Calculated properties

DFT (r2SCAN) predicts that intermetallic HfRhIrZn [No. 216] has a superconducting temperature at other mu star (0.10) of 0.00 K and a superconducting temperature at other mu star (0.16) of 0.00 K.